With DFT (r2SCAN), we obtain for the 151Eu Mössbauer spectrum of EuSi2O2N2 (space group P1) a mean isomer shift against EuF3 of -13.1 mm/s.

With DFT (r2SCAN), we obtain for the 151Eu Mössbauer spectrum of Li2Eu5O8 (space group C2/m) a mean isomer shift against EuF3 of -1.1 mm/s.

Calculations on the 151Eu Mössbauer spectrum of Eu2VO4(SO4) (space group I-4m2) with DFT (r2SCAN) yield a mean isomer shift against EuF3 of -6.5 mm/s.